First-principles data

Within r2SCAN+U, Mn7SbO8(AsO4) (space group Imma) is found to have a Sb-site V_zz of -2.24 ×10²¹ V/m², a η_Q(Sb) of 0.70, a magnitude of C_Q(Sb) of 29.4 MHz, a max. NQR freq. (Sb) of 8.18 MHz, an As-site V_zz of 1.50 ×10²¹ V/m² and a η_Q(As) of 0.29.
LaAg(CO3)2 (space group C2/c) was studied in DFT (r2SCAN), where its ω_max equals 1596 cm⁻¹ and its zone-center wavenumber ν_LO of the highest longitudinal mode equals 1595 cm⁻¹.
Within DFT (r2SCAN), BaCu2Zn2 (space group C2/c) is found to have a reflectivity at 450 nm of 50 %, a reflectivity at 550 nm of 57 %, a reflectivity at 633 nm of 61 % and a reflectivity at 650 nm of 62 %.
Sc6Sb5Se (space group C2/m) was studied in DFT (r2SCAN), where its stiffness coefficient c46 equals 17.1 GPa.
Within DFT (r2SCAN), a (110) slab of Ti4RuAg (space group P4/mmm) (8.5 Å film) is found to have a surface energy of 2.14 J m-2.
Within r2SCAN+rVV10, BaRhAuSb2 (space group P4/nmm) is found to have a worst-axis resistivity scaling figure of merit ρ_0 × λ of 27.4 ×10⁻¹⁶ Ω m².
A neutral H(i) center in CaYPd6 (space group P-6m2) (24-atom cell, from the pure elements) was studied in DFT (LDA) (remark: doubtful: it includes the strain energy of another functional's geometry), where its formation enthalpy equals -1.08 eV.
Within r2SCAN+rVV10 shifted to the HSE06 gap, β-gallium(II) sulfide (space group P63/mmc) is found to have a theoretical offset of the absorption onset above the band gap of 0.51 eV, a threshold energy for direct absorption of 10 per micrometer of 4.00 eV, a coefficient of direct absorption for 589 nm light of 0.00 per μm and an ideal solar cell efficiency for a 0.5 μm thick absorber with direct absorption only of 4.9 %.
Bi2CdTe4 (space group R-3m) was studied in hybrid DFT (HSE06), where its theoretical E_gap equals 0.91 eV.
Within hybrid DFT (HSE06), YVSe4 (space group I41/a) (remark: without LO-TO splitting) is found to have a highest Γ-point phonon frequency of 361 cm⁻¹.
Within DFT (r2SCAN), Y4Rh3Au (space group P4/mmm) is found to have a D(E_F) of 0.59 per eV per atom.
glassy silicon boron oxynitride (Si0.94B0.06O0.251N1.146) was studied in r2SCAN+rVV10 (remark: a learned potential made the glass), where its gravimetric density equals 2.934 g/cm3, its Young's modulus equals 224.000 GPa, its mean number of nearest neighbours around a cation equals 3.984, its average bond length d_avg equals 1.715 Å and its formation energy equals -1.323 eV per atom.
C4H10O3S (space group P21/c) was studied in r2SCAN+rVV10, where its S-site V_zz equals -19.6 ×10²¹ V/m², its η_Q(S) equals 0.52, its magnitude of C_Q(S) equals 32.9 MHz and its max. NQR freq. (S) equals 17.2 MHz.
alpha-zinc orthovanadate (temperature: 300) was studied in hybrid DFT (HSE06), where its phonon thermal conductivity along c at 300 K from Boltzmann transport calculations with the HSE06 hybrid functional equals 2.97 W/(m K).
HfTi4Ru5 (space group P4/mmm) was studied in DFT (r2SCAN), where its plasma frequency equals 4.25 eV, its RMS Fermi velocity equals 6.85 ×10⁵ m/s, its ρλ equals 19.3 ×10⁻¹⁶ Ω m², its minimum unscreened plasma frequency equals 3.98 eV, its maximum plasma energy ħω_p equals 4.38 eV and its figure of merit ρλ along the optimal transport axis equals 18.4 ×10⁻¹⁶ Ω m².
Ba3ZrF10 (space group Cmcm) was studied in DFT (r2SCAN), where its specific heat capacity at constant volume c_V (T = 298 K) equals 0.446 J g⁻¹ K⁻¹.
Ag3AuSe2 (space group R32) was studied in DFT (r2SCAN), where its ε_inf equals 11.6, its ionic dielectric constant equals 7.00, its refractive index equals 3.41, its refractive index anisotropy (Δn) equals 0.438, its reflectance in the transparent region below the gap equals 0.299 and its electronic polarizability equals 24.9 Å³ per formula unit.
Holes in SbO2 (space group Pna21) was studied in r2SCAN + SOC, where its maximum power factor divided by relaxation time at 300 K equals 8.7 ×10¹⁰ W/(m K² s), its maximum power factor divided by relaxation time at 600 K equals 17 ×10¹⁰ W/(m K² s) and its maximum power factor divided by relaxation time at 900 K equals 19 ×10¹⁰ W/(m K² s).
Hf (0001) [P63/mmc] on a CoPt (101) [P4/mmm] substrate was studied in r2SCAN+rVV10, where its W_sep equals 5.15 J m-2, its minimum interfacial distance equals 2.55 Å and its ΔΦ (Hf relative to CoPt) equals -0.37 eV.
LuSnSbO6 (space group P312) was studied in DD-RSH-CAM with spin-orbit coupling, where its theoretical DD-RSH-CAM E_g(min. direct) − E_g(fundamental) equals 0.07 eV.
Within r2SCAN+rVV10, Cs2CoPt2Se4 (space group Fmmm) is found to have a maximum spin moment within an atomic sphere of 1.12 Bohr magnetons.
Sc2HfRu2 (space group Cmmm) was studied in DFT (r2SCAN), where its Sc-site V_zz equals 1.37 ×10²¹ V/m², its η_Q(Sc) equals 0.42, its magnitude of C_Q(Sc) equals 7.26 MHz, its max. NQR freq. (Sc) equals 1.53 MHz, its Hf-site V_zz equals -5.77 ×10²¹ V/m² and its η_Q(Hf) equals 0.11.
Within r2SCAN+rVV10, a (110) slab of Cu2InGaTe4 (space group I-4) (terminated by Te over CuGa, from the bulk band edges) is found to have a conduction band minimum below the vacuum level of 4.16 eV.
Co4Ni15Ir (space group P4/mmm) was studied in DFT (r2SCAN), where its plasma frequency equals 4.96 eV, its RMS Fermi velocity equals 3.16 ×10⁵ m/s, its ρλ equals 8.93 ×10⁻¹⁶ Ω m², its minimum unscreened plasma frequency equals 4.60 eV, its maximum plasma energy ħω_p equals 5.13 eV and its figure of merit ρλ along the optimal transport axis equals 8.27 ×10⁻¹⁶ Ω m².